* La6GePb2 (space group Amm2): SevenNet-0 (machine-learned potential) (remark: doubtful) shear modulus (Hill average) 6.20 GPa, Young's modulus (Hill average) 17.78 GPa, Poisson's ratio (Hill average) 0.434, longitudinal speed of sound in a polycrystal 2.711 km/s, transverse speed of sound in a polycrystal 0.926 km/s, elastic Debye temperature 97.07 K
* SnIrRuMg (space group F-43m): r2SCAN shear modulus 105 GPa, Young's modulus 266 GPa, Poisson ratio 0.26, density 11.7 g/cm³, hydrostatic bulk modulus 188 GPa, universal anisotropy index 0.07
* NaRa3PdO6 (space group R-3c): r2SCAN field gradient Vzz (Na) -1.73 ×10²¹ V/m², field gradient's asymmetry (Na) 0.00, quadrupole coupling size (Na) 4.35 MHz, highest NQR line (Na) 2.18 MHz, field gradient Vzz (Ra) -28.0 ×10²¹ V/m², field gradient's asymmetry (Ra) 0.85
* Sn3Y10Sb3 (space group P-62m): r2SCAN shear modulus 44.8 GPa, Young's modulus 110 GPa, Poisson ratio 0.23, density 5.94 g/cm³, hydrostatic bulk modulus 67.3 GPa, universal anisotropy index 0.06
* AlYCd (space group P63/mmc): r2SCAN volume 22.9 Å³ per atom
* PtAgLa2O6 (space group C2/m): r2SCAN electrons per atom (filled shells, Pt 5d) 7.6, band centre from the valence band top (filled shells, Pt 5d) -3.78 eV, electrons per atom (filled shells, O 2p) 4.8, band centre from the valence band top (filled shells, O 2p) -3.10 eV
* SmI3O9 (space group P21/c), S_O, site 4e at 0.36 0.66 0.05: r2SCAN with HSE06 band edges (remark: further charges may be stable; 4f levels left out) transition level above valence band (+1/0) 2.31 eV, transition level below conduction band (+1/0) 2.69 eV
* AlGaInSb3 (space group Cm), -3% uniaxial strain along [001]: HSE06 longest distance from Sb to its first shell of neighbours 2.822 Å, mean transverse strain 0.994 %
* La2Ni4PdSb3 (space group P-4m2): r2SCAN quadrupole coupling size (Pd) 86.6 MHz, highest NQR line (Pd) 26.0 MHz
* ScYCTe (space group P-6m2): PET-OMAD-S (machine-learned potential) lowest optical phonon at the zone centre (negative if imaginary) 79.63 cm⁻¹
* CmCu2P2 (space group P-3m1): r2SCAN states at the Fermi level per eV per atom of its element (Cm 6d) 0.32, states at the Fermi level per eV per atom of its element (Cm 5f) 0.18, states at the Fermi level per eV per atom of its element (Cu 3d) 0.31, states at the Fermi level per eV per atom of its element (P 3p) 0.56
* GaIn2Rh2 (space group P4/mbm): r2SCAN resistivity times mean free path along worst axis 17.0 ×10⁻¹⁶ Ω m²
* FeCo(110)/MgO(100) interface, coincidence cell 2: r2SCAN+rVV10 (remark: this method failed a lab check: work of separation) work of separation 1.01 J/m²
* BeCu2SiSe4 (space group I-42m), at 600 K: r2SCAN frequency below which heat is carried in 100 nm grains (50%) 55 cm-1, frequency below which heat is carried in 100 nm grains (90%) 117 cm-1
* ordered MgSi0.5Ge0.5As2 (space group I-4): PBEsol lowest optical phonon at the zone centre (negative if imaginary) 66.97 cm⁻¹
* ordered In0.5Al0.5Sb (space group I-42d), Fe_In, in the growth that favours it most: r2SCAN+rVV10 with HSE06 band edges formation energy with Fermi level at valence band top (charge +1) 2.08 eV, formation energy with Fermi level at valence band top (charge 0) 1.43 eV, formation energy with Fermi level at valence band top (charge -1) 1.94 eV, formation energy with Fermi level at valence band top (charge -2) 3.27 eV, formation energy with Fermi level at valence band top (charge -3) 5.53 eV
* Fe(NH3)2C2O4 (space group C2/c): r2SCAN+U+rVV10 elastic constant (C44) 6.9 GPa, elastic constant (C55) 8.4 GPa, elastic constant (C66) 5.4 GPa, elastic constant (C15) 7.2 GPa, elastic constant (C25) -4.1 GPa, elastic constant (C35) -1.5 GPa
* SrPF7 (space group P-1): GW (G0W0 from r2SCAN) calculated least direct gap 11.96 eV, quasiparticle weight at valence top 0.82, quasiparticle weight at conduction bottom 0.90, calculated band gap with spin-orbit coupling 11.96 eV, calculated least direct gap with spin-orbit coupling 11.96 eV
* Ru5Sc2GeSi2 (space group P4/mbm): r2SCAN plasma frequency 3.41 eV, rms Fermi velocity 3.84 ×10⁵ m/s, resistivity times mean free path 18.6 ×10⁻¹⁶ Ω m², lowest plasma frequency 2.65 eV, highest plasma frequency 4.56 eV, resistivity times mean free path along best axis 11.1 ×10⁻¹⁶ Ω m²
* (10-12) VMg2O3 surface (space group P-3m1): r2SCAN (remark: on (10−12), next to V) barrier to splitting gaseous H2O in r2SCAN 0.09 eV, barrier to splitting adsorbed H2O in r2SCAN 0.81 eV, transition-state energy for splitting H2O in r2SCAN 0.09 eV, energy of H2O's fragments side by side in r2SCAN -1.40 eV
* CaBa8 (space group I4/mmm): PBEsol volume 56.5 Å³ per atom
* Zr3Fe4As4 (space group Pm): r2SCAN net magnetic moment 0.00 μB per atom
* K2(H6TeO6)(SeO4) (space group C2/c), (11-1) surface, ending in KO (out of KO2) over O (out of OSe), Se (out of OSe), O, H, O (out of KO2) and 2 H, from the bulk band edges: r2SCAN surface electron affinity 2.87 eV
* Np3RhTl2O12 (space group P1): r2SCAN+U energy above hull 96 meV/atom, density 7.34 g/cm³
* Ta2SiC (space group P63/mmc): r2SCAN field gradient Vzz (Ta) 0.21 ×10²¹ V/m², field gradient's asymmetry (Ta) 0.00, quadrupole coupling size (Ta) 16.2 MHz, highest NQR line (Ta) 3.47 MHz, field gradient Vzz (Si) -4.41 ×10²¹ V/m², field gradient's asymmetry (Si) 0.00
* beta-FeKSiO4, start: r²SCAN: DFT (r2SCAN) band gap of the r2SCAN run from which G0W0 starts 2.70 eV
* Ta2GeC (space group R3m): r2SCAN colour CIELAB (L*) 76, colour CIELAB (a*) 3, colour CIELAB (b*) 3, colour CIELAB (C*) 4
* Sc3BiO6 (space group P21): r2SCAN+rVV10 volume 12.9 Å³ per atom
* Ca3AlP3 (space group Pnma): r2SCAN mean Bader basin volume (Ca) 14.1 Å³, mean Bader basin volume (Al) 6.8 Å³, mean Bader basin volume (P) 36.8 Å³
* Sn2P2Se6 (space group P21/c), on the r2SCAN+rVV10 structure: QSGW with the vertex calculated band gap 2.08 eV [measured: band gap 1.73 eV (single crystal)]
* Ba6Ga2O8(O2) (space group I4/m): r2SCAN net magnetic moment 0.00 μB per atom
* InAu6Ba2 (space group Fm-3m): MS2 calculated band gap 0.00 eV